trigonal MnLi2F6 (space group P-3m1) was studied in r2SCAN+U and HSE06, where its frequency of the strongest IR mode equals 590 cm-1, its absolute infrared intensity of the most intense band equals 856 km/mol, its total intensity of the IR-active modes equals 3158 km/mol and its wavenumber of the highest-lying longitudinal polar phonon equals 719 cm-1.
Within DFT (r2SCAN), orthorhombic CdP2 (space group Pna2_1) is found to have a frequency of the strongest IR mode of 198 cm-1, an absolute infrared intensity of the most intense band of 77.9 km/mol, a total intensity of the IR-active modes of 309 km/mol and a wavenumber of the highest-lying longitudinal polar phonon of 465 cm-1.